Compound	Symmetry	Functional	Result
Pd2 Rh1 Sc4 Zn1	R3̄m	r2SCAN	average atomic basin volume of scandium from Bader analysis 11.0 Å^3; average atomic basin volume of rhodium from Bader analysis 25.3 Å^3; average atomic basin volume of palladium from Bader analysis 25.5 Å^3; average atomic basin volume of zinc from Bader analysis 21.5 Å^3
Cl1 Ga4 La3	I4/mcm	r2SCAN	Cl quadrupolar coupling magnitude 3.10 MHz; highest Cl NQR frequency 1.55 MHz